Computed values

- wolframite-type MgWO$_{4}$ [No. 13]: r2SCAN meta-GGA lattice thermal conductivity along a at 300 K by the Boltzmann equation in r2SCAN 6.89 W/(m K), lattice thermal conductivity along b at 300 K by the Boltzmann equation in r2SCAN 5.27 W/(m K), lattice thermal conductivity along c at 300 K by the Boltzmann equation in r2SCAN 10.17 W/(m K), free path beyond which half of the heat is carried at 300 K by the Boltzmann equation in r2SCAN 29.9 nm, mean lattice thermal conductivity with one isotope of each element at 300 K by the Boltzmann equation in r2SCAN 7.52 W/(m K), share of the heat-carrying phonons' scattering that is by four-phonon collisions at 300 K by the Boltzmann equation in r2SCAN 4.6 %
- MgPo [F-43m]: r2SCAN+rVV10 lattice thermal conductivity along a at 300 K by the Boltzmann equation in r2SCAN 8.27 W/(m K), lattice thermal conductivity along b at 300 K by the Boltzmann equation in r2SCAN 8.27 W/(m K), lattice thermal conductivity along c at 300 K by the Boltzmann equation in r2SCAN 8.27 W/(m K), free path beyond which half of the heat is carried at 300 K by the Boltzmann equation in r2SCAN 333.3 nm, mean lattice thermal conductivity with one isotope of each element at 300 K by the Boltzmann equation in r2SCAN 8.28 W/(m K), share of the heat-carrying phonons' scattering that is by four-phonon collisions at 300 K by the Boltzmann equation in r2SCAN 25.0 %
- h-BN: r2SCAN+rVV10 lattice thermal conductivity along a at 300 K by the Boltzmann equation in r2SCAN 294.63 W/(m K), lattice thermal conductivity along b at 300 K by the Boltzmann equation in r2SCAN 294.63 W/(m K), lattice thermal conductivity along c at 300 K by the Boltzmann equation in r2SCAN 6.65 W/(m K), free path beyond which half of the heat is carried at 300 K by the Boltzmann equation in r2SCAN 76.9 nm, mean lattice thermal conductivity with one isotope of each element at 300 K by the Boltzmann equation in r2SCAN 251.54 W/(m K), share of the heat-carrying phonons' scattering that is by four-phonon collisions at 300 K by the Boltzmann equation in r2SCAN 9.0 %; vs experiment: thermal conductivity = 602 W/(m K) (h-BN, in the basal plane, 298 K, trilayer, uncertainty 247), thermal conductivity = 1.7 W/(m K) (hexagonal, polycrystal, along c, 298 K, pyrolytic BN, textured)
- chalcopyrite ZnSnN2 [I-42d]: r2SCAN+rVV10 lattice thermal conductivity along a at 300 K by the Boltzmann equation in r2SCAN 49.24 W/(m K), lattice thermal conductivity along b at 300 K by the Boltzmann equation in r2SCAN 49.24 W/(m K), lattice thermal conductivity along c at 300 K by the Boltzmann equation in r2SCAN 54.85 W/(m K), free path beyond which half of the heat is carried at 300 K by the Boltzmann equation in r2SCAN 190.5 nm, mean lattice thermal conductivity with one isotope of each element at 300 K by the Boltzmann equation in r2SCAN 59.57 W/(m K), share of the heat-carrying phonons' scattering that is by four-phonon collisions at 300 K by the Boltzmann equation in r2SCAN 5.3 %
- double perovskite La$_{2}$MgTiO$_{6}$: r2SCAN meta-GGA lattice thermal conductivity along a at 300 K by the Boltzmann equation in r2SCAN 4.73 W/(m K), lattice thermal conductivity along b at 300 K by the Boltzmann equation in r2SCAN 3.89 W/(m K), lattice thermal conductivity along c at 300 K by the Boltzmann equation in r2SCAN 4.67 W/(m K), free path beyond which half of the heat is carried at 300 K by the Boltzmann equation in r2SCAN 70.9 nm, mean lattice thermal conductivity with one isotope of each element at 300 K by the Boltzmann equation in r2SCAN 4.34 W/(m K), share of the heat-carrying phonons' scattering that is by four-phonon collisions at 300 K by the Boltzmann equation in r2SCAN 6.0 %
- Al$_{4}$SiC$_{4}$ [No. 186]: r2SCAN meta-GGA lattice thermal conductivity along a at 300 K by the Boltzmann equation in r2SCAN 32.30 W/(m K), lattice thermal conductivity along b at 300 K by the Boltzmann equation in r2SCAN 32.30 W/(m K), lattice thermal conductivity along c at 300 K by the Boltzmann equation in r2SCAN 20.23 W/(m K), free path beyond which half of the heat is carried at 300 K by the Boltzmann equation in r2SCAN 46.7 nm, mean lattice thermal conductivity with one isotope of each element at 300 K by the Boltzmann equation in r2SCAN 28.51 W/(m K), share of the heat-carrying phonons' scattering that is by four-phonon collisions at 300 K by the Boltzmann equation in r2SCAN 3.3 %
- antifluorite Mg$_{2}$Si: r2SCAN meta-GGA lattice thermal conductivity along a at 300 K by the Boltzmann equation in r2SCAN 12.44 W/(m K), lattice thermal conductivity along b at 300 K by the Boltzmann equation in r2SCAN 12.44 W/(m K), lattice thermal conductivity along c at 300 K by the Boltzmann equation in r2SCAN 12.44 W/(m K), free path beyond which half of the heat is carried at 300 K by the Boltzmann equation in r2SCAN 27.6 nm, mean lattice thermal conductivity with one isotope of each element at 300 K by the Boltzmann equation in r2SCAN 13.53 W/(m K), share of the heat-carrying phonons' scattering that is by four-phonon collisions at 300 K by the Boltzmann equation in r2SCAN 8.4 %; vs experiment: thermal conductivity = 8 W/(m K) (300 K, lattice part, approximate), thermal conductivity = 7.91 W/(m K)
- Sr$_{4}$GeN$_{4}$ [No. 14]: r2SCAN meta-GGA lattice thermal conductivity along a at 300 K by the Boltzmann equation in r2SCAN 2.32 W/(m K), lattice thermal conductivity along b at 300 K by the Boltzmann equation in r2SCAN 1.66 W/(m K), lattice thermal conductivity along c at 300 K by the Boltzmann equation in r2SCAN 1.63 W/(m K), free path beyond which half of the heat is carried at 300 K by the Boltzmann equation in r2SCAN 29.2 nm, mean lattice thermal conductivity with one isotope of each element at 300 K by the Boltzmann equation in r2SCAN 1.88 W/(m K), share of the heat-carrying phonons' scattering that is by four-phonon collisions at 300 K by the Boltzmann equation in r2SCAN 7.0 %
- Y4Ga4O11 [P1]: r2SCAN meta-GGA lattice thermal conductivity along a at 300 K by the Boltzmann equation in r2SCAN 3.07 W/(m K), lattice thermal conductivity along b at 300 K by the Boltzmann equation in r2SCAN 2.90 W/(m K), lattice thermal conductivity along c at 300 K by the Boltzmann equation in r2SCAN 3.35 W/(m K), free path beyond which half of the heat is carried at 300 K by the Boltzmann equation in r2SCAN 24.5 nm, mean lattice thermal conductivity with one isotope of each element at 300 K by the Boltzmann equation in r2SCAN 3.12 W/(m K), share of the heat-carrying phonons' scattering that is by four-phonon collisions at 300 K by the Boltzmann equation in r2SCAN 8.0 %
- ilmenite-type ZnTiO3 [R-3]: r2SCAN meta-GGA lattice thermal conductivity along a at 300 K by the Boltzmann equation in r2SCAN 6.54 W/(m K), lattice thermal conductivity along b at 300 K by the Boltzmann equation in r2SCAN 6.54 W/(m K), lattice thermal conductivity along c at 300 K by the Boltzmann equation in r2SCAN 5.35 W/(m K), free path beyond which half of the heat is carried at 300 K by the Boltzmann equation in r2SCAN 35.1 nm, mean lattice thermal conductivity with one isotope of each element at 300 K by the Boltzmann equation in r2SCAN 6.20 W/(m K), share of the heat-carrying phonons' scattering that is by four-phonon collisions at 300 K by the Boltzmann equation in r2SCAN 12.3 %